Computed values

TiGe₃Te₈ (P2, No. 3); DFT (r2SCAN) (remark: doubtful: the cell and its end members may not have kept one structure); mixing energy relative to GeTe₂ and TiTe₂ in the Pbcn structure: 32.62 meV atom⁻¹